Computed values

* Cs2GaF5 (P4/mmm): r2SCAN meta-GGA field gradient Vzz (Cs) 9.11 ×10²¹ V/m², field gradient's asymmetry (Cs) 0.71, quadrupole coupling size (Cs) 0.755 MHz, highest NQR line (Cs) 0.153 MHz, field gradient Vzz (Ga) 9.15 ×10²¹ V/m², field gradient's asymmetry (Ga) 0.00
* La2RuOsP2O2 (P-4m2): r2SCAN meta-GGA field gradient Vzz (La) 1.39 ×10²¹ V/m², quadrupole coupling size (La) 6.90 MHz, highest NQR line (La) 1.46 MHz, field gradient Vzz (Ru) 6.50 ×10²¹ V/m², field gradient's asymmetry (Ru) 0.00
* orthorhombic Ca₂Cu₄Al₅ (Fmmm, orthorhombic): r2SCAN meta-GGA field gradient Vzz (Ca) 2.25 ×10²¹ V/m², field gradient's asymmetry (Ca) 0.01, quadrupole coupling size (Ca) 2.22 MHz, highest NQR line (Ca) 0.475 MHz, field gradient Vzz (Cu) -1.86 ×10²¹ V/m², field gradient's asymmetry (Cu) 0.56
* orthorhombic RhPd₄Pt₃ (Pmm2, orthorhombic): r2SCAN meta-GGA field gradient Vzz (Rh) 1.22 ×10²¹ V/m², field gradient's asymmetry (Rh) 0.67